Calculated properties

compound	symmetry	method	result
Hg₂SnSe₂Te	Immm	DFT-PBEsol	unit cell volume 303.0 Å³; number of atoms in the cell 12; volume per atom 25.25 Å³
silicon dioxide	Pn3̄m	r2SCAN0	unit cell volume (6 atoms) 52.86 Å³; volume per atom 8.810 Å³
ordered HgS₀.₂₅Se₀.₅Te₀.₂₅	I4̄2m	N12	unit-cell volume 478.7 Å³; number of atoms in the cell 16; volume per atom 29.92 Å³
InMg₃Y₄	R3̄m	DFT-r2SCAN	conventional cell volume (hexagonal axes) 653.5 Å³; number of atoms in the cell 24; volume per atom 27.23 Å³
SnCuPd	P6₃/mmc	DFT-r2SCAN	unit cell volume (Z = 2) 97.68 Å³
UKCs₂Br₆	Fm3̄m	r2SCAN+U	unit cell volume 1733 Å³; number of formula units Z 4
Ag₄Ca₂Ba₂Te₃SF₄	I4mm	SevenNet-l3i5 (machine-learned potential)	cell volume 729.2 Å³; number of atoms in the cell 32
infinite-layer CuCaO₂	-	optB88-vdW+U	volume of the unit cell (Z = 1) 47.09 Å³